Q: What does r2SCAN+rVV10 give for Ho2NBr3 in C2/m?
A: The ⟨q_Bader⟩(Ho) is 1.96 e, the ⟨q_Bader⟩(N) is -1.81 e and the ⟨q_Bader⟩(Br) is -0.71 e.

Q: What does r2SCAN+rVV10 give for Bi₃Pd₄SbSr₂ in P4̄m2?
A: The ⟨q_Bader⟩(Sr) is 1.44 e, the ⟨q_Bader⟩(Pd) is -0.67 e, the ⟨q_Bader⟩(Bi) is -0.03 e and the ⟨q_Bader⟩(Sb) is -0.13 e.

Q: What does r²SCAN give for B₄MoSc in P6/mmm?
A: The ⟨q_Bader⟩(Sc) is 1.52 e, the ⟨q_Bader⟩(Mo) is 1.08 e and the ⟨q_Bader⟩(B) is -0.65 e.

Task: estimate the r²SCAN result for Mn₄RuTa in F4̄3m.
Answer: ⟨q_Bader⟩(Ta) 1.01 e, ⟨q_Bader⟩(Mn) -0.05 e and ⟨q_Bader⟩(Ru) -0.83 e

Task: estimate the r²SCAN result for Ga₂MgRh in P2₁/c.
Answer: ⟨q_Bader⟩(Mg) 1.58 e, ⟨q_Bader⟩(Rh) -1.59 e and ⟨q_Bader⟩(Ga) 0.00 e

Q: What does r²SCAN give for Cu₂GaMnSe₄ in I4̄?
A: The ⟨q_Bader⟩(Cu) is 0.47 e, the ⟨q_Bader⟩(Mn) is 1.11 e, the ⟨q_Bader⟩(Ga) is 1.06 e and the ⟨q_Bader⟩(Se) is -0.78 e.

Task: estimate the r²SCAN result for YMgAg2 in Fm-3m.
Answer: ⟨q_Bader⟩(Y) 1.65 e, ⟨q_Bader⟩(Mg) 1.47 e and ⟨q_Bader⟩(Ag) -1.56 e

Task: estimate the r²SCAN result for GaTaF6 in Fm-3m.
Answer: ⟨q_Bader⟩(Ga) 0.98 e, ⟨q_Bader⟩(Ta) 3.29 e and ⟨q_Bader⟩(F) -0.71 e

Task: estimate the r²SCAN result for Ru₅Si₂TaZr₂ in P4/mbm.
Answer: ⟨q_Bader⟩(Zr) 1.74 e, ⟨q_Bader⟩(Ta) 1.29 e, ⟨q_Bader⟩(Ru) -1.17 e and ⟨q_Bader⟩(Si) 0.54 e

Task: estimate the r²SCAN result for FeRu₆Ta₅ in Immm.
Answer: ⟨q_Bader⟩(Ta) 1.30 e, ⟨q_Bader⟩(Fe) 0.24 e and ⟨q_Bader⟩(Ru) -1.12 e

Task: estimate the r²SCAN result for Co₂PdZr₃ in P4/mmm.
Answer: ⟨q_Bader⟩(Zr) 1.37 e, ⟨q_Bader⟩(Co) -1.33 e and ⟨q_Bader⟩(Pd) -1.46 e

Task: estimate the r2SCAN+U result for Ba2FeNbO6 in P63/mmc.
Answer: ⟨q_Bader⟩(Ba) 1.60 e, ⟨q_Bader⟩(Fe) 1.87 e, ⟨q_Bader⟩(Nb) 2.83 e and ⟨q_Bader⟩(O) -1.32 e

Task: estimate the r2SCAN+U result for Cu₂O₂₄P₆SbV₃ in P1.
Answer: ⟨q_Bader⟩(Cu) 1.15 e, ⟨q_Bader⟩(V) 2.14 e, ⟨q_Bader⟩(Sb) 3.32 e, ⟨q_Bader⟩(P) 3.90 e and ⟨q_Bader⟩(O) -1.48 e

Task: estimate the r2SCAN+U+rVV10 result for Br₇SeV₃ in Cm.
Answer: ⟨q_Bader⟩(V) 1.57 e, ⟨q_Bader⟩(Se) -0.80 e and ⟨q_Bader⟩(Br) -0.56 e

Task: estimate the r²SCAN result for As₄NiPd₃Ti₃ in Pm.
Answer: ⟨q_Bader⟩(Ti) 1.47 e, ⟨q_Bader⟩(Ni) -0.12 e, ⟨q_Bader⟩(Pd) -0.40 e and ⟨q_Bader⟩(As) -0.77 e

Task: estimate the r²SCAN result for Cm₂SiO₄(CO₃) in P1̄.
Answer: mean net Bader charge per curium atom 2.24 e, ⟨q_Bader⟩(Si) 3.30 e, ⟨q_Bader⟩(C) 2.40 e and ⟨q_Bader⟩(O) -1.45 e

Q: What does r2SCAN+rVV10 give for SmDyNCl3 in C2/m?
A: The ⟨q_Bader⟩(Sm) is 2.04 e, the ⟨q_Bader⟩(Dy) is 1.98 e, the ⟨q_Bader⟩(N) is -1.77 e and the ⟨q_Bader⟩(Cl) is -0.75 e.

Task: estimate the r²SCAN result for CaGa₃La₂Rh₄ in P4̄m2.
Answer: ⟨q_Bader⟩(Ca) 1.22 e, ⟨q_Bader⟩(La) 1.57 e, ⟨q_Bader⟩(Rh) -1.11 e and ⟨q_Bader⟩(Ga) 0.02 e

Task: estimate the r2SCAN+rVV10 result for Cs₂I₆InSc in Fm3̄m.
Answer: ⟨q_Bader⟩(Cs) 0.87 e, ⟨q_Bader⟩(Sc) 1.79 e, ⟨q_Bader⟩(In) 0.67 e and ⟨q_Bader⟩(I) -0.70 e

Task: estimate the r²SCAN result for Mg₄Pd₄Si₃ in C2/c.
Answer: ⟨q_Bader⟩(Mg) 1.62 e, ⟨q_Bader⟩(Pd) -1.51 e and ⟨q_Bader⟩(Si) -0.14 e

Task: estimate the r²SCAN result for SrCuTiSe3 in Cmcm.
Answer: ⟨q_Bader⟩(Sr) 1.52 e, ⟨q_Bader⟩(Cu) 0.34 e, ⟨q_Bader⟩(Ti) 1.60 e and ⟨q_Bader⟩(Se) -1.15 e

Q: What does r²SCAN give for CRe₂SiTb in Cmcm?
A: The ⟨q_Bader⟩(Tb) is 1.71 e, the ⟨q_Bader⟩(Re) is -0.10 e, the ⟨q_Bader⟩(Si) is -0.09 e and the ⟨q_Bader⟩(C) is -1.42 e.

Q: What does r2SCAN+rVV10 give for Bi3SnSe6 in P21/m?
A: The ⟨q_Bader⟩(Bi) is 1.12 e, the ⟨q_Bader⟩(Sn) is 1.06 e and the ⟨q_Bader⟩(Se) is -0.73 e.

Task: estimate the r²SCAN result for CoFe₄Zr₅ in P4/mmm.
Answer: ⟨q_Bader⟩(Zr) 1.25 e, ⟨q_Bader⟩(Fe) -1.25 e and ⟨q_Bader⟩(Co) -1.24 e

Task: estimate the r²SCAN result for Cu₄Li₅P₆ in Immm.
Answer: ⟨q_Bader⟩(Li) 0.88 e, ⟨q_Bader⟩(Cu) 0.15 e and ⟨q_Bader⟩(P) -0.83 e

Task: estimate the r²SCAN result for Rh₆Ti₅Zr in Cmmm.
Answer: ⟨q_Bader⟩(Zr) 1.59 e, ⟨q_Bader⟩(Ti) 1.40 e and ⟨q_Bader⟩(Rh) -1.43 e

Task: estimate the r²SCAN result for CuFeHf₂ in Fm3̄m.
Answer: ⟨q_Bader⟩(Hf) 1.29 e, ⟨q_Bader⟩(Fe) -1.41 e and ⟨q_Bader⟩(Cu) -1.16 e

Q: What does r2SCAN+U give for Cr₂O₈PaZn in F222?
A: The ⟨q_Bader⟩(Zn) is 1.47 e, the ⟨q_Bader⟩(Cr) is 2.06 e, the ⟨q_Bader⟩(Pa) is 3.05 e and the ⟨q_Bader⟩(O) is -1.08 e.

Q: What does r2SCAN+U+rVV10 give for CsI₈V₂ in P1̄?
A: The ⟨q_Bader⟩(Cs) is 0.84 e, the ⟨q_Bader⟩(V) is 1.40 e and the ⟨q_Bader⟩(I) is -0.46 e.

Q: What does r2SCAN+rVV10 give for Fr₂S₃ in Cmc2₁?
A: The ⟨q_Bader⟩(Fr) is 0.81 e and the ⟨q_Bader⟩(S) is -0.54 e.

Q: What does r²SCAN give for CePt4In in F-43m?
A: The ⟨q_Bader⟩(Ce) is 1.66 e, the ⟨q_Bader⟩(Pt) is -0.58 e and the ⟨q_Bader⟩(In) is 0.66 e.

Q: What does r²SCAN give for Ir₂LaPtY₂Zn₃ in Amm2?
A: The ⟨q_Bader⟩(La) is 1.41 e, the ⟨q_Bader⟩(Y) is 1.72 e, the ⟨q_Bader⟩(Ir) is -1.80 e, the ⟨q_Bader⟩(Pt) is -1.49 e and the ⟨q_Bader⟩(Zn) is 0.08 e.